Calculated properties

Rh$_{2}$ZrSi (rhodium zirconium silicide) (Cmcm); r²SCAN; n(Rh 4d) per atom summed over filled states 8.3; occupied Rh 4d band centre relative to E$_{F}$ -2.79 eV; n(Zr 4d) per atom summed over filled states 2.9; occupied Zr 4d band centre relative to E$_{F}$ -2.42 eV; n(Si 3p) per atom summed over filled states 2.7; occupied Si 3p band centre relative to E$_{F}$ -4.15 eV
As$_{2}$P (C2/m); r2SCAN+rVV10; n(As 4s) per atom summed over filled states 1.8; occupied As 4s band centre relative to the VBM -10.32 eV; n(As 4p) per atom summed over filled states 3.2; occupied As 4p band centre relative to the VBM -3.41 eV; n(P 3p) per atom summed over filled states 3.3; occupied P 3p band centre relative to the VBM -3.48 eV
La8PtIn2 (C2/m); r²SCAN; n(In 5s) per atom summed over filled states 1.1; occupied In 5s band centre relative to E$_{F}$ -5.38 eV; n(In 5p) per atom summed over filled states 2.1; occupied In 5p band centre relative to E$_{F}$ -1.40 eV
CaMn$_{3}$C$_{4}$O$_{12}$ (R32); r2SCAN+U; n(Mn 3d) per atom summed over filled states 5.2; occupied Mn 3d band centre relative to the VBM -2.32 eV; n(C 2p) per atom summed over filled states 1.4; occupied C 2p band centre relative to the VBM -7.37 eV; n(O 2p) per atom summed over filled states 4.9; occupied O 2p band centre relative to the VBM -4.55 eV
KInAl2Cl8 (R-3); r2SCAN+rVV10; n(K 3p) per atom summed over filled states 6.0; occupied K 3p band centre relative to the VBM -12.07 eV; n(In 5s) per atom summed over filled states 2.0; occupied In 5s band centre relative to the VBM -1.35 eV; n(In 5p) per atom summed over filled states 0.6; n(Al 3p) per atom summed over filled states 1.5
TiPdAuAl (F-43m); r²SCAN; n(Al 3p) per atom summed over filled states 2.6; occupied Al 3p band centre relative to E$_{F}$ -3.68 eV
Hf$_{4}$NiGa intermetallic (I422); r²SCAN; n(Hf 5d) per atom summed over filled states 3.0; occupied Hf 5d band centre relative to E$_{F}$ -1.59 eV; n(Ni 3d) per atom summed over filled states 8.8; occupied Ni 3d band centre relative to E$_{F}$ -2.30 eV; n(Ga 4s) per atom summed over filled states 1.1; occupied Ga 4s band centre relative to E$_{F}$ -7.11 eV
C6H11N7O4 (P-1); r2SCAN+rVV10; n(N 2p) per atom summed over filled states 3.7; occupied N 2p band centre relative to the VBM -6.03 eV